Simulation summary

Compound & Space group & System & Functional & Remark & Result & observed \\
\hline
Al2O3 & R-3 & - & PET-OMAD-S (machine-learned potential) & - & S_298.15 54.75 J/(mol K) & Al2O3 (alpha, R-3c): standard entropy 50.92 J/(mol K) (298.15 K) \\
VCoB3 & Cmcm & - & PBEsol+DMFT at 600 K with a fixed double counting & - & proportion of states on the magnetic ions at the poorer edge of the DMFT band gap, defined as 0 if the gap is absent or set by a broad band 0.00 %; electronic heat capacity coefficient by DMFT 5.25 mJ/(mol K²) & - \\
CaCo2BP & I4mm & - & PBEsol+DMFT & - & Sommerfeld parameter γ 5.665 mJ/(mol K²) & - \\
rhombohedral Eu$_{2}$BN$_{2}$Cl & R$\bar{3}$m & - & r²SCAN & - & ΔE$_{hull}$ 0.0 meV per atom; atomization energy per atom 5.26 eV per atom; electronic DOS g(E$_{F}$) 0.04 per eV per atom; unenhanced Sommerfeld coefficient γ 0.60 mJ/(mol K²); crystallographic density D$_{x}$ 5.31 g/cm3 & - \\
monoclinic BaMnB$_{2}$O$_{5}$ & P2$_{1}$/c & - & r2SCAN+U & - & vibrational contribution to the entropy at 50 K 13.5 J/(mol K); vibrational contribution to the entropy at 100 K 47.7 J/(mol K); vibrational contribution to the entropy at 200 K 114.3 J/(mol K); vibrational contribution to the entropy at 298 K 166.5 J/(mol K); vibrational contribution to the entropy at 600 K 286.2 J/(mol K); vibrational contribution to the entropy at 1000 K 388.8 J/(mol K) & - \\
NbBaF₇ & No. 11 & - & r²SCAN & - & vibrational contribution to the entropy at 50 K 28.8 J/(mol K); vibrational contribution to the entropy at 100 K 80.1 J/(mol K); vibrational contribution to the entropy at 200 K 168.3 J/(mol K); vibrational contribution to the entropy at 298 K 237.6 J/(mol K); vibrational contribution to the entropy at 600 K 378.9 J/(mol K); vibrational contribution to the entropy at 1000 K 489.6 J/(mol K) & - \\
tetragonal Sc$_{4}$Co$_{3}$Ga$_{16}$ & P4/mmm & - & r²SCAN & - & ΔE$_{hull}$ 3 meV per atom; atomization energy per atom 3.76 eV per atom; electronic DOS g(E$_{F}$) 0.17 per eV per atom; unenhanced Sommerfeld coefficient γ 9.4 mJ/(mol K²); crystallographic density D$_{x}$ 6.68 g/cm3 & - \\
hexagonal Ba$_{2}$Sr$_{3}$As$_{3}$ & P6$_{3}$/mcm & - & r2SCAN+rVV10 & - & ΔE$_{hull}$ 20 meV per atom; atomization energy per atom 3.70 eV per atom; electronic DOS g(E$_{F}$) 0.10 per eV per atom; unenhanced Sommerfeld coefficient γ 1.84 mJ/(mol K²); crystallographic density D$_{x}$ 4.65 g/cm3 & - \\
orthorhombic ordered ScP$_{0.25}$Sb$_{0.75}$ & Cmmm & - & GGA-PBEsol & - & lowest zone-center optical phonon frequency (negative if imaginary) 78.88 cm⁻¹; orientation-averaged linear thermal expansion coefficient α$_{L}$(300 K) 11.55 ppm/°C; thermodynamic Grüneisen parameter γ$_{th}$ at 300 K 1.587; C$_{p}$ at 300 K 47.88 J/(mol K); S_298.15 65.18 J/(mol K) & - \\
orthorhombic Ca$_{3}$Pd$_{5}$Ga$_{6}$ & Pmmn & - & r²SCAN & - & ΔE$_{hull}$ 24 meV per atom; atomization energy per atom 3.86 eV per atom; electronic DOS g(E$_{F}$) 0.47 per eV per atom; unenhanced Sommerfeld coefficient γ 15.5 mJ/(mol K²); crystallographic density D$_{x}$ 6.96 g/cm3 & - \\
cubic YCr$_{2}$Al$_{20}$ & Fd$\bar{3}$m & - & r²SCAN & - & heat capacity at constant volume (50 K) 76 J/(mol K); heat capacity at constant volume (100 K) 255 J/(mol K); heat capacity at constant volume (200 K) 446 J/(mol K); heat capacity at constant volume (298 K) 508 J/(mol K); heat capacity at constant volume (600 K) 557 J/(mol K); heat capacity at constant volume (1000 K) 568 J/(mol K) & - \\
orthorhombic Pd$_{8}$Sn$_{2}$B & Immm & - & r²SCAN & - & ΔE$_{hull}$ 77 meV per atom; atomization energy per atom 4.50 eV per atom; electronic DOS g(E$_{F}$) 0.35 per eV per atom; unenhanced Sommerfeld coefficient γ 9.1 mJ/(mol K²); crystallographic density D$_{x}$ 10.89 g/cm3; heat of formation with spin-orbit effects included -0.358 eV per atom & - \\
orthorhombic SrNiZn$_{3}$ & Cmcm & - & r²SCAN & - & ΔE$_{hull}$ 64 meV per atom; atomization energy per atom 2.37 eV per atom; electronic DOS g(E$_{F}$) 0.47 per eV per atom; unenhanced Sommerfeld coefficient γ 5.50 mJ/(mol K²); crystallographic density D$_{x}$ 6.24 g/cm3 & - \\
La2NiSb & Pnma & - & r2SCAN+rVV10 & - & ΔE$_{hull}$ 0.0 meV per atom; atomization energy per atom 4.95 eV per atom; electronic DOS g(E$_{F}$) 0.29 per eV per atom; unenhanced Sommerfeld coefficient γ 2.72 mJ/(mol K²); crystallographic density D$_{x}$ 6.90 g/cm3; heat of formation with spin-orbit effects included -0.915 eV per atom & - \\
rhombohedral TiNiSi$_{4}$ & R$\bar{3}$m & - & PBEsol+DMFT & - & Sommerfeld parameter γ 5.616 mJ/(mol K²) & - \\
La(SeO3)F & P-1 & - & r²SCAN & - & heat capacity at constant volume (50 K) 37.8 J/(mol K); heat capacity at constant volume (100 K) 70.8 J/(mol K); heat capacity at constant volume (200 K) 104.4 J/(mol K); heat capacity at constant volume (298 K) 121.2 J/(mol K); heat capacity at constant volume (600 K) 140.4 J/(mol K); heat capacity at constant volume (1000 K) 145.8 J/(mol K) & - \\
trigonal ordered Hf$_{1.5}$Zr$_{0.5}$InC & P3m1 & - & r²SCAN & - & ΔE$_{hull}$ 1 meV per atom; atomization energy per atom 6.42 eV per atom; electronic DOS g(E$_{F}$) 0.24 per eV per atom; unenhanced Sommerfeld coefficient γ 2.24 mJ/(mol K²); crystallographic density D$_{x}$ 10.27 g/cm3; heat of formation with spin-orbit effects included -0.825 eV per atom & - \\
Ca5Ga2Al3Sn & P-6m2 & - & r²SCAN & - & ΔE$_{hull}$ 1 meV per atom; atomization energy per atom 3.28 eV per atom; electronic DOS g(E$_{F}$) 0.38 per eV per atom; unenhanced Sommerfeld coefficient γ 9.8 mJ/(mol K²); crystallographic density D$_{x}$ 3.32 g/cm3; heat of formation with spin-orbit effects included -0.541 eV per atom & - \\
hexagonal CaAg$_{5}$ & P6/mmm & - & r²SCAN & - & ΔE$_{hull}$ 9 meV per atom; atomization energy per atom 2.89 eV per atom; electronic DOS g(E$_{F}$) 0.35 per eV per atom; unenhanced Sommerfeld coefficient γ 4.92 mJ/(mol K²); crystallographic density D$_{x}$ 7.72 g/cm3 & - \\
orthorhombic CuSc$_{3}$O$_{5}$ & Pbam & element: Cu & harmonic phonons in HSE06 (as a correction to r2SCAN's) & - & HSE06 ratio of the top to the bottom of the first phonon gap (1 if gapless) 1; harmonic ZPVE at the HSE06 level 64.0 meV per atom; vibrational entropy at 298 K (HSE06) 174.6 J/(mol K); harmonic vibrational specific heat C$_{v}$ at T = 298 K calculated with HSE06 174.6 J/(mol K); average vibrational frequency of Cu (HSE06) 138 cm⁻¹; ⟨F⟩_Cu (HSE06) 120 N/m & - \\
amorphous (SiO$_{2}$)$_{0.701}$(B$_{2}$O$_{3}$)$_{0.299}$ & - & - & r2SCAN+rVV10 & a learned potential made the glass & vibrational entropy (300 K) 1.66 k_B per atom; E$_{ZPE}$ 116 meV per atom & - \\
tetragonal Ca$_{2}$Pt$_{3}$Ga$_{4}$Ge & P$\bar{4}$m2 & - & r²SCAN & - & ΔE$_{hull}$ 50 meV per atom; atomization energy per atom 4.45 eV per atom; electronic DOS g(E$_{F}$) 0.43 per eV per atom; unenhanced Sommerfeld coefficient γ 10.2 mJ/(mol K²); crystallographic density D$_{x}$ 8.89 g/cm3; heat of formation with spin-orbit effects included -0.784 eV per atom & - \\
monoclinic ordered Al$_{1.5}$Ga$_{0.5}$O$_{3}$ & Cm & - & GGA-PBEsol & - & orientation-averaged linear thermal expansion coefficient α$_{L}$(300 K) 4.556 ppm/°C; thermodynamic Grüneisen parameter γ$_{th}$ at 300 K 0.886; C$_{p}$ at 300 K 84.50 J/(mol K); S_298.15 67.50 J/(mol K) & - \\
monoclinic ordered Mg$_{0.5}$Zn$_{2.5}$Rh$_{2}$ & C2/m & - & r²SCAN & - & ΔE$_{hull}$ 18 meV per atom; atomization energy per atom 3.53 eV per atom; electronic DOS g(E$_{F}$) 0.19 per eV per atom; unenhanced Sommerfeld coefficient γ 2.20 mJ/(mol K²); crystallographic density D$_{x}$ 9.29 g/cm3 & - \\
PbMn2SnO8 & Cmmm & - & r2SCAN+U & - & heat capacity at constant volume (50 K) 28 J/(mol K); heat capacity at constant volume (100 K) 82 J/(mol K); heat capacity at constant volume (200 K) 172 J/(mol K); heat capacity at constant volume (298 K) 222 J/(mol K); heat capacity at constant volume (600 K) 275 J/(mol K); heat capacity at constant volume (1000 K) 290 J/(mol K) & - \\
orthorhombic AgTe$_{5}$ & Cmcm & - & a learned potential, harmonic, on a structure that the potential relaxed and DFT didn't & - & upper edge divided by lower edge of the lowest-frequency gap in the phonon spectrum computed with a machine-learning force field (1 without a gap) 1; zero-point vibrational energy (ZPVE) from a machine-learning interatomic potential 15.0 meV per atom; MLIP vibrational entropy S$_{vib}$ at 298 K 305.4 J/(mol K) & - \\
tetragonal SrNi$_{2}$P$_{2}$ & I4/mmm & - & r²SCAN & - & electronic specific heat C$_{el}$ 2.0 J/(mol K) & - \\
monoclinic K$_{3}$EuV$_{2}$O$_{8}$ & P2$_{1}$/m & - & harmonic phonons in HSE06 (with PBEsol+U's Born charges) & - & vibrational entropy at 298 K (HSE06) 368 J/(mol K); harmonic vibrational specific heat C$_{v}$ at T = 298 K calculated with HSE06 276 J/(mol K); HSE06 ratio of the top to the bottom of the first phonon gap (1 if gapless) 1.19; HSE06 hybrid-functional frequency of the top Gamma-point mode excluding the LO shift 947 cm⁻¹; wavenumber of the largest imaginary mode at the HSE06 level (written as negative, 0 if absent) 0 cm⁻¹; wavenumber of the lowest-lying q = 0 optical phonon at the HSE06 level (negative for an unstable mode) 41 cm⁻¹ & - \\
orthorhombic BaMg$_{2}$P$_{2}$ & Fddd & - & PET-OMAD-S (machine-learned potential) & - & lowest zone-center optical phonon frequency (negative if imaginary) 49.88 cm⁻¹; orientation-averaged linear thermal expansion coefficient α$_{L}$(300 K) 13.82 ppm/°C; thermodynamic Grüneisen parameter γ$_{th}$ at 300 K 1.368; C$_{p}$ at 300 K 115.55 J/(mol K); S_298.15 157.55 J/(mol K) & - \\
Ni₂TbB₂C & No. 139 & - & r²SCAN & - & ΔE$_{hull}$ 0.0 meV per atom; electronic DOS g(E$_{F}$) 0.51 per eV per atom; unenhanced Sommerfeld coefficient γ 7.20 mJ/(mol K²); crystallographic density D$_{x}$ 7.96 g/cm3 & - \\
Sc3TiN4 & Pm-3m & element: Ti & r2SCAN, harmonic & - & r2SCAN ratio of the top to the bottom of the first phonon gap (1 if gapless) 1; ZPVE (r²SCAN) 72.3 meV per atom; r²SCAN-calculated S$_{vib}$ at 298 K 120.0 J/(mol K); r2SCAN Ti-projected mean phonon frequency ⟨ω⟩ 224 cm⁻¹; mean force constant of Ti (r2SCAN) 165 N/m; single-axis r.m.s. atomic displacement √⟨u²⟩ of Ti at T = 0 K (r2SCAN meta-GGA) 0.0421 angstrom & - \\
SrCu(SO4)2 & P-1 & - & r²SCAN & - & vibrational contribution to the entropy at 50 K 20 J/(mol K); vibrational contribution to the entropy at 100 K 70 J/(mol K); vibrational contribution to the entropy at 200 K 158 J/(mol K); vibrational contribution to the entropy at 298 K 229 J/(mol K); vibrational contribution to the entropy at 600 K 391 J/(mol K); vibrational contribution to the entropy at 1000 K 529 J/(mol K) & - \\